When BN (boron nitride) (#42) is calculated with DFT (LDA), the unit-cell volume is 70.24 Å³ and the number of atoms in the cell is 8.

We ran WC on AgH₂OCl (#51) and found that its cell volume is 134.0 Å³ and its number of formula units Z is 2.

We ran MACE-MPA-0 (machine-learned potential) on Ta₂TiNi₆Al₃ (#71) and found that its unit cell volume is 314.4 Å³ and its number of formula units Z is 2.

When Ga7C (Fmm2) is calculated with DFT-r2SCAN, the volume of the conventional unit cell (Z = 24) is 3510 Å³.

When ScTaC₂ (#166) is calculated with DFT-PBEsol, the unit cell volume (hexagonal axes, Z = 3) is 137.2 Å³ and the volume per atom is 11.43 Å³.

When MgZn₂Sn₂Se₅ (#160) is calculated with DFT-PBEsol, the unit cell volume (hexagonal axes) is 653.9 Å³ and the number of atoms in the cell is 30.

When TiNb₂C₂ (#15) is calculated with PET-MAD-S 1.6 (machine-learned potential), the volume of the conventional unit cell (20 atoms) is 256.6 Å³.

When AgGeSiP₃ (#8) is calculated with DFT-HSE06, the cell volume V is 241.3 Å³ and the number of atoms in the cell is 12.

When ZnBeTe₂ (#33) is calculated with r2SCAN+rVV10, the cell volume V is 401.3 Å³ and the number of formula units Z is 4.

When Cd2FeNpO6 (P-1) is calculated with r2SCAN+U, the volume of the conventional unit cell (10 atoms) is 129.2 Å³.

When LaAlSi (I41md) is calculated with DFT-r2SCAN, the conventional cell volume is 275.9 Å³ and the number of formula units Z is 4.

When LiNbO₂ (lithium niobite) (#194) is calculated with DFT-PBEsol, the unit-cell volume (8 atoms) is 75.27 Å³.

We ran DFT-PBEsol on TlMgScI₂Br₄ (#5) and found that its unit-cell volume (18 atoms) is 615.1 Å³ and its volume per atom is 34.17 Å³.

We ran PET-MAD-S 1.6 (machine-learned potential) on BeHg₄S₃Te₂ (#160) and found that its volume of the unit cell (hexagonal axes, 30 atoms) is 814.5 Å³.

We ran DFT-PBE on CdHgSSe (#25) and found that its unit cell volume is 113.7 Å³ and its number of formula units Z is 1.

We ran DFT-PBE on wurtzite ZnO (P63mc) and found that its volume of the conventional unit cell is 49.33 Å³ and its number of formula units Z is 2.

We ran DFT-r2SCAN on CaGe₂NbO₇ (#5) and found that its unit cell volume (22 atoms) is 288.2 Å³.

We ran DFT-r2SCAN on delta′-LiAl3 (Pm-3m) and found that its cell volume (4 atoms) is 63.84 Å³.

When wurtzite SiGe (#186) is calculated with DFT (LDA), the unit cell volume is 82.28 Å³ and the number of formula units Z is 2.

When Sc₅InN₆ (#10) is calculated with RPBE, the unit cell volume (Z = 1) is 144.7 Å³.

We ran r2SCAN+D4 on Mg3ZnSTe3 (R3m) and found that its cell volume (hexagonal axes, 24 atoms) is 699.9 Å³.

We ran DFT-r2SCAN on CaAg6Ge2 (P4/mmm) and found that its volume of the unit cell (9 atoms) is 171.8 Å³.

We ran DFT (LDA) on Ni₂AlAs (#31) and found that its unit cell volume is 100.7 Å³, its number of atoms in the cell is 8 and its volume per atom is 12.59 Å³.

When Mn6CoIr (Cmmm) is calculated with DFT-r2SCAN, the cell volume (16 atoms) is 217.4 Å³.

We ran DFT-r2SCAN on Al4BAs3Sb2 (R3m) and found that its cell volume V (hexagonal axes, 30 atoms) is 710.9 Å³.

We ran DFT-PBEsol on fluorite-type cobalt disilicide and found that its volume of the conventional unit cell is 149.9 Å³ and its number of atoms in the cell is 12.

When Ag₂Hf₂NbPO₁₀ (#5) is calculated with MACE-MPA-0 (machine-learned potential), the unit cell volume is 473.8 Å³ and the number of atoms in the cell is 32.

When Zr₄AsSe₅ (#12) is calculated with DFT-HSE06, the volume of the unit cell is 469.9 Å³ and the number of formula units Z is 2.

When ordered CoNiAs₀.₂₅P₀.₇₅ (#107) is calculated with DFT-r2SCAN, the unit cell volume is 270.3 Å³, the number of atoms in the cell is 24 and the volume per atom is 11.26 Å³.

When ordered Sc₀.₅Al₀.₅N (#186) is calculated with r2SCAN+rVV10, the volume of the unit cell (8 atoms) is 90.08 Å³ and the volume per atom is 11.26 Å³.

We ran DFT-PBE on DyPt₂Sb (#194) and found that its cell volume is 165.4 Å³ and its number of atoms in the cell is 8.

We ran AM05 on Ni₂B (dinickel boride) (#140) and found that its unit cell volume (12 atoms) is 101.5 Å³.